First-principles data

Compound; Space group; Method; Result
CaNi4Zn; F-43m; r2SCAN; "convex hull distance ΔE_hull 70 meV/atom; cohesive energy per atom 3.79 eV atom⁻¹; DOS(E_F) 1.00 per eV per atom; bare Sommerfeld coefficient 14.22 mJ/(mol K²); ρ 7.04 g/cm3"
Ti4MnCu3; P4/mmm; r2SCAN; "convex hull distance ΔE_hull 43 meV/atom; cohesive energy per atom 4.32 eV atom⁻¹; DOS(E_F) 0.70 per eV per atom; bare Sommerfeld coefficient 13.20 mJ/(mol K²); ρ 6.47 g/cm3"
CoRhAs; P4/nmm; r2SCAN; "convex hull distance ΔE_hull 108 meV/atom; cohesive energy per atom 4.60 eV atom⁻¹; DOS(E_F) 0.56 per eV per atom; bare Sommerfeld coefficient 3.99 mJ/(mol K²); ρ 10.03 g/cm3"
SrPdSn2Ge; I4mm; r2SCAN; "convex hull distance ΔE_hull 0.0 meV/atom; cohesive energy per atom 3.84 eV atom⁻¹; DOS(E_F) 0.30 per eV per atom; bare Sommerfeld coefficient 3.55 mJ/(mol K²); ρ 6.90 g/cm3; SOC-corrected formation energy -0.581 eV atom⁻¹"
Eu2VMoO8; I-4; r2SCAN; "convex hull distance ΔE_hull 0.0 meV/atom; cohesive energy per atom 6.04 eV atom⁻¹; DOS(E_F) 0.84 per eV per atom; bare Sommerfeld coefficient 23.6 mJ/(mol K²); ρ 6.06 g/cm3"
Fe2Co3; R-3m; r2SCAN; "convex hull distance ΔE_hull 28 meV/atom; cohesive energy per atom 4.85 eV atom⁻¹; DOS(E_F) 0.50 per eV per atom; bare Sommerfeld coefficient 5.95 mJ/(mol K²); ρ 8.47 g/cm3"
AgZnGa; C2/m; r2SCAN; "convex hull distance ΔE_hull 84 meV/atom; cohesive energy per atom 2.34 eV atom⁻¹; DOS(E_F) 0.29 per eV per atom; bare Sommerfeld coefficient 2.04 mJ/(mol K²); ρ 7.83 g/cm3"
Ta3NbMo8; Immm; r2SCAN; "convex hull distance ΔE_hull 1 meV/atom; cohesive energy per atom 6.44 eV atom⁻¹; DOS(E_F) 0.41 per eV per atom; bare Sommerfeld coefficient 11.6 mJ/(mol K²); ρ 11.89 g/cm3; SOC-corrected formation energy -0.168 eV atom⁻¹"
YRh2Zn; Fm-3m; r2SCAN; "convex hull distance ΔE_hull 39 meV/atom; cohesive energy per atom 4.77 eV atom⁻¹; DOS(E_F) 0.51 per eV per atom; bare Sommerfeld coefficient 4.84 mJ/(mol K²); ρ 9.10 g/cm3"
Ir3InAl2; P4/mmm; r2SCAN; "convex hull distance ΔE_hull 17 meV/atom; cohesive energy per atom 5.90 eV atom⁻¹; DOS(E_F) 0.30 per eV per atom; bare Sommerfeld coefficient 4.20 mJ/(mol K²); ρ 14.17 g/cm3; SOC-corrected formation energy -0.715 eV atom⁻¹"
Ni2Pd6Zn; Fmmm; r2SCAN; "convex hull distance ΔE_hull 21 meV/atom; cohesive energy per atom 4.08 eV atom⁻¹; DOS(E_F) 0.79 per eV per atom; bare Sommerfeld coefficient 16.74 mJ/(mol K²); ρ 10.95 g/cm3"
AgCuO2; Pmmm; r2SCAN; "convex hull distance ΔE_hull 34 meV/atom; cohesive energy per atom 3.59 eV atom⁻¹; DOS(E_F) 0.44 per eV per atom; bare Sommerfeld coefficient 4.16 mJ/(mol K²); ρ 6.62 g/cm3"
Zr5C4O; Immm; r2SCAN; "convex hull distance ΔE_hull 13 meV/atom; cohesive energy per atom 7.60 eV atom⁻¹; DOS(E_F) 0.20 per eV per atom; bare Sommerfeld coefficient 4.7 mJ/(mol K²); ρ 6.69 g/cm3"
Ba2GeN2; Cmce; r2SCAN; "convex hull distance ΔE_hull 38 meV/atom; cohesive energy per atom 4.20 eV atom⁻¹; DOS(E_F) 0.07 per eV per atom; bare Sommerfeld coefficient 0.85 mJ/(mol K²); ρ 5.56 g/cm3"
SrTiSn3; P6_3/mmc; r2SCAN; "convex hull distance ΔE_hull 61 meV/atom; cohesive energy per atom 3.70 eV atom⁻¹; DOS(E_F) 0.50 per eV per atom; bare Sommerfeld coefficient 5.90 mJ/(mol K²); ρ 6.15 g/cm3; SOC-corrected formation energy -0.450 eV atom⁻¹"
Fe6GaGe; P4/mmm; r2SCAN; "convex hull distance ΔE_hull 0.0 meV/atom; cohesive energy per atom 4.44 eV atom⁻¹; DOS(E_F) 0.45 per eV per atom; bare Sommerfeld coefficient 8.48 mJ/(mol K²); ρ 8.18 g/cm3"
Ca5YTe6; C2/m; r2SCAN+rVV10; "convex hull distance ΔE_hull 17 meV/atom; cohesive energy per atom 4.39 eV atom⁻¹; DOS(E_F) 0.24 per eV per atom; bare Sommerfeld coefficient 6.6 mJ/(mol K²); ρ 4.68 g/cm3; SOC-corrected formation energy -1.843 eV atom⁻¹"
Ba6PtZn; P-31c; r2SCAN; "convex hull distance ΔE_hull 40 meV/atom; cohesive energy per atom 2.73 eV atom⁻¹; DOS(E_F) 0.66 per eV per atom; bare Sommerfeld coefficient 12.56 mJ/(mol K²); ρ 4.24 g/cm3; SOC-corrected formation energy -0.291 eV atom⁻¹"
Zr5Ru4Pt; P4/mmm; r2SCAN; "convex hull distance ΔE_hull 65 meV/atom; cohesive energy per atom 6.68 eV atom⁻¹; DOS(E_F) 0.61 per eV per atom; bare Sommerfeld coefficient 14.5 mJ/(mol K²); ρ 9.97 g/cm3; SOC-corrected formation energy -0.749 eV atom⁻¹"
Fe4NiIrSi2; P-4m2; r2SCAN; "convex hull distance ΔE_hull 31 meV/atom; cohesive energy per atom 5.30 eV atom⁻¹; DOS(E_F) 0.33 per eV per atom; bare Sommerfeld coefficient 6.24 mJ/(mol K²); ρ 9.42 g/cm3; SOC-corrected formation energy -0.324 eV atom⁻¹"
Y2Ga3Ge; Pmm2; r2SCAN; "convex hull distance ΔE_hull 0.0 meV/atom; cohesive energy per atom 4.20 eV atom⁻¹; DOS(E_F) 0.29 per eV per atom; bare Sommerfeld coefficient 4.14 mJ/(mol K²); ρ 6.19 g/cm3"
Ba2Pt4Ga3Al; P-4m2; r2SCAN; "convex hull distance ΔE_hull 66 meV/atom; cohesive energy per atom 4.78 eV atom⁻¹; DOS(E_F) 0.49 per eV per atom; bare Sommerfeld coefficient 11.5 mJ/(mol K²); ρ 10.21 g/cm3; SOC-corrected formation energy -0.864 eV atom⁻¹"
La8Mg; I4/mmm; r2SCAN; "convex hull distance ΔE_hull 39 meV/atom; cohesive energy per atom 3.68 eV atom⁻¹; DOS(E_F) 1.36 per eV per atom; bare Sommerfeld coefficient 28.80 mJ/(mol K²); ρ 5.90 g/cm3"
CaRhIn; Pnma; r2SCAN; "convex hull distance ΔE_hull 0.0 meV/atom; cohesive energy per atom 3.92 eV atom⁻¹; DOS(E_F) 0.51 per eV per atom; bare Sommerfeld coefficient 3.57 mJ/(mol K²); ρ 6.55 g/cm3"